Simulation summary

formula; space group; theory; result
V6AlSn; Pm-3; HISS; "unit cell volume 111.2 Å³; number of formula units Z 1"
K2Sb2SSe3; P1; SevenNet-l3i5 (machine-learned potential); "unit cell volume 273.9 Å³; number of formula units Z 1"
low quartz (silica); -; SevenNet-l3i5 (machine-learned potential); unit cell volume (Z = 3) 120.8 Å³
tetragonal Zr₃₀Ag₅In₁₂Ga; #97; DFT-PBEsol; "unit cell volume 2042 Å³; number of atoms in the cell 96; volume per atom 21.27 Å³"